Calculated properties

Task: estimate the revPBE result for tetragonal Rb2BrF (space group P4/mmm) (remark: doubtful: the cell and its end members may not have kept one structure).
Answer: mixing energy relative to RbF and RbBr in the Fm-3m structure 150.9 meV atom⁻¹